compound, symmetry, theory, remark, result
Al5Co2MnNi2, P4/mmm, MACE-MPA-0 (machine-learned potential), -, unit-cell volume 120.5 Å³; number of atoms in the cell 10; volume per atom 12.05 Å³
PbClBr, P4/nmm, LDA, -, unit-cell volume 172.2 Å³; number of formula units Z 2
CdHg2S3, Cc, SOGGA11, -, unit-cell volume 683.6 Å³; number of atoms in the cell 24
HfSe2, Fm-3m, SCAN, -, unit-cell volume 274.9 Å³; number of atoms in the cell 12; volume per atom 22.91 Å³
TiNb2N3, I4/mmm, PET-MAD-S 1.6 (machine-learned potential), -, unit-cell volume 124.6 Å³; number of atoms in the cell 12
Pb7S2SeTe4, R3m, SevenNet-l3i5 (machine-learned potential), -, "unit-cell volume (hexagonal axes, Z = 3) 1349 Å³"
BiFe2SbO6, R3, r2SCAN+U, -, "unit-cell volume (hexagonal axes, Z = 3) 386.1 Å³"
LiFe2CuO6, R32, AM05, not the ground state, "unit-cell volume (hexagonal axes, Z = 3) 264.9 Å³"
Cd4S3Te, P3m1, PBEsol, -, unit-cell volume 215.7 Å³; number of formula units Z 1
Ge(NH3)Br2, Cm, r2SCAN+D4, -, unit-cell volume (Z = 2) 264.6 Å³
NiAg2Al5, Pmm2, PBEsol, -, unit-cell volume (8 atoms) 121.7 Å³; volume per atom 15.22 Å³
Cs2AgAuCl6, I4/mmm, r2SCAN, -, unit-cell volume (Z = 2) 593.2 Å³; volume per atom 29.66 Å³
Ba2PVN4, P4mm, r2SCAN, -, unit-cell volume 121.0 Å³; number of formula units Z 1
HfSn3Se8, P-4m2, PBEsol, -, unit-cell volume (Z = 1) 307.7 Å³; volume per atom 25.64 Å³
CaAlIrO6, P-31c, r2SCAN, -, unit-cell volume 218.0 Å³; number of formula units Z 2; volume per atom 12.11 Å³
Y2InP, R-3m, PBEsol, -, "unit-cell volume (hexagonal axes, 12 atoms) 303.1 Å³; volume per atom 25.26 Å³"
Co3Pt4Cu5, P3m1, SevenNet-0 (machine-learned potential), -, unit-cell volume (12 atoms) 158.9 Å³; volume per atom 13.24 Å³
In3GaPAs3, Cm, PET-MAD-S 1.6+D3(BJ) (machine-learned potential), -, unit-cell volume 415.4 Å³; number of atoms in the cell 16; volume per atom 25.96 Å³
Ba3Ti4O9, C2, r2SCAN+U, -, unit-cell volume (Z = 2) 433.0 Å³
Ag2HgSnTe4, I-42m, HSE06+D3, -, unit-cell volume 514.1 Å³; number of atoms in the cell 16
Ir2As, Fm-3m, r2SCAN, -, unit-cell volume 188.2 Å³; number of formula units Z 4
K2Si2O5, Cc, SCAN, -, unit-cell volume 1634 Å³; number of atoms in the cell 108
bcc elemental iron, -, EAM (force field), -, unit-cell volume (2 atoms) 23.54 Å³; volume per atom 11.77 Å³
Pb2SnS3, Pmmn, PBEsol, -, unit-cell volume (12 atoms) 300.5 Å³
hexagonal FeGe, P6/mmm, r2SCAN, -, unit-cell volume (Z = 3) 88.02 Å³; volume per atom 14.67 Å³
Pb6S3SeTe2, C2/m, rev-vdW-DF2, -, unit-cell volume (Z = 2) 738.0 Å³; volume per atom 30.75 Å³
titanium(IV) oxide-B, -, PBEsol, -, unit-cell volume 282.8 Å³; number of formula units Z 8
VP2O6, C2/c, r2SCAN+U, -, unit-cell volume (36 atoms) 420.8 Å³
ScRh2Ge2, I4/mmm, r2SCAN, -, unit-cell volume (10 atoms) 165.6 Å³; volume per atom 16.56 Å³
Pd4Ge4Se3S, P1, PBEsol, -, unit-cell volume 214.6 Å³; number of formula units Z 1; volume per atom 17.88 Å³
Li4Zn2GaNbS8, P-42m, r2SCAN, -, unit-cell volume 329.9 Å³; number of atoms in the cell 16
CrFeO3, R-3, PBE, -, "unit-cell volume (hexagonal axes, Z = 6) 300.6 Å³"